| formula | symmetry | method | result |
|---|---|---|---|
| Na2MgGeO4 | Pc | r2SCAN meta-GGA | unit cell volume 213.4 Å³; number of formula units Z 2 |
| Cd12Ge17B8O58 | P-4 | DFT (PBE) | unit cell volume (95 atoms) 1096 Å³; volume per atom 11.54 Å³ |
| Ga₄Al₁₀O₁₇ | R3̄m | r2SCAN meta-GGA | unit cell volume (hexagonal axes) 966.3 Å³; number of formula units Z 3 |
| BaWF6 | C2/m | r2SCAN+U | unit cell volume (Z = 2) 241.6 Å³ |
| Ba₁₁Bi₉O₃₀ | P1̄ | r2SCAN meta-GGA | unit cell volume 838.0 Å³; number of atoms in the cell 50 |
| VPt₈ | I4/mmm | r2SCAN meta-GGA | unit cell volume 269.4 Å³; number of atoms in the cell 18 |
| AlB₂As₃ | P6̄m2 | DFT-LDA | unit cell volume 206.7 Å³; number of formula units Z 2 |
| Co₂MnGa | P4/mmm | r2SCAN meta-GGA | unit cell volume (4 atoms) 46.00 Å³; volume per atom 11.50 Å³ |
| rock-salt TaC | - | vdW-DF-cx | unit cell volume (Z = 4) 88.16 Å³ |
| FeTi | Pm3̄m | r2SCAN meta-GGA | unit cell volume (2 atoms) 25.38 Å³ |
| In₂GaSb₃ | P3m1 | SevenNet-0 (machine-learned potential) | unit cell volume 206.3 Å³; number of atoms in the cell 6 |
| scheelite-type BaWO₄ | - | r2SCAN+rVV10 | unit cell volume (24 atoms) 397.4 Å³ |
| CuTeF₆ | P1̄ | r2SCAN+U | unit cell volume 113.3 Å³; number of formula units Z 1; volume per atom 14.16 Å³ |
| GaAlAs₂ | P3m1 | DFT (PBEsol) | unit cell volume (12 atoms) 273.8 Å³ |
| AuAg₂In | F222 | SevenNet-0 (machine-learned potential) | unit cell volume 303.2 Å³; number of formula units Z 4 |
| BiScSeTe₂ | R3̄m | r2SCAN+rVV10 | unit cell volume (hexagonal axes, Z = 6) 916.6 Å³ |
| Sc₂S | P4/nmm | DFT-LDA | unit cell volume (6 atoms) 116.8 Å³; volume per atom 19.46 Å³ |
| Ga₄Y₃N₇ | R3m | r2SCAN meta-GGA | unit cell volume (hexagonal axes, Z = 3) 488.2 Å³ |
| beta-RuP₄ | P1̄ | r2SCAN meta-GGA | unit cell volume 234.2 Å³; number of formula units Z 3; volume per atom 15.61 Å³ |
| MoNbAg₂Al₄ | Pmm2 | DFT (PBEsol) | unit cell volume (Z = 1) 127.3 Å³; volume per atom 15.91 Å³ |
| Fe₃Ni | R3̄m | vdW-DF-cx | unit cell volume (hexagonal axes) 134.7 Å³; number of atoms in the cell 12 |
| YCu₄Mn₃O₁₂ | Im3̄ | r2SCAN meta-GGA | unit cell volume 388.0 Å³; number of atoms in the cell 40 |
| alpha-Ta₅Si₃ | I4/mcm | r2SCAN meta-GGA | unit cell volume (Z = 4) 505.6 Å³ |
| Cd2SSe | P-4m2 | Stillinger-Weber (force field) | unit cell volume 209.8 Å³; number of formula units Z 2 |